Calculated properties

At the r2SCAN+rVV10 level, zirconium diselenide in P6_3mc shows a VB1–VB2 splitting of 0.00 eV.

At the r2SCAN+rVV10 level, Ba3Bi2PtSr in Immm shows a VB1–VB2 splitting of 0.04 eV.